First-principles data

Cu2In4BiSbTe4 [No. 21] by DFT (LDA) => unit cell volume 747.7 Å³, number of atoms in the cell 24
TlErF4 [No. 63] by DFT-r2SCAN => unit cell volume (24 atoms) 471.1 Å³, volume per atom 19.63 Å³
Si2GeP4 [No. 11] by DFT-PBE => unit cell volume 315.4 Å³, number of atoms in the cell 14
Sn2BiSbTe5 [No. 8] by PET-OMat-S (machine-learned potential) => unit cell volume (18 atoms) 642.3 Å³, volume per atom 35.69 Å³
Mg2Cd4S3Te3 [P3m1] by PET-OMat-S (machine-learned potential) => unit cell volume 360.3 Å³, number of formula units Z 1
Li2AuSn [No. 216] by PET-OMat-S (machine-learned potential) => unit cell volume (16 atoms) 279.1 Å³
BaMo2O4 [No. 63] by DFT-r2SCAN => unit cell volume 349.7 Å³, number of atoms in the cell 28, volume per atom 12.49 Å³
InSb3Te6 [No. 160] by HSE06+D3 => unit cell volume (hexagonal axes, Z = 3) 895.8 Å³, volume per atom 29.86 Å³
GeSiO4 [No. 65] by DFT-PBEsol => unit cell volume 103.5 Å³, number of formula units Z 2
Ba3SrO4 [No. 65] by optPBE-vdW => unit cell volume 330.4 Å³, number of formula units Z 2
HfAuPtZn [No. 216] by SOGGA11 => unit cell volume 275.8 Å³, number of atoms in the cell 16
Zr2ScFe2Cu [No. 107] by DFT-PBEsol => unit cell volume 374.8 Å³, number of formula units Z 4
CdHgSeTe [No. 156] by PET-OMat-S (machine-learned potential) => unit cell volume 134.2 Å³, number of formula units Z 1
SrZrO3 [No. 62] by rev-vdW-DF2 => unit cell volume 282.4 Å³, number of atoms in the cell 20, volume per atom 14.12 Å³
ZrTi2O [No. 65] by DFT-PBEsol => unit cell volume 115.3 Å³, number of atoms in the cell 8
RuFeP2 [No. 11] by PET-OMat-S (machine-learned potential) => unit cell volume 99.88 Å³, number of atoms in the cell 8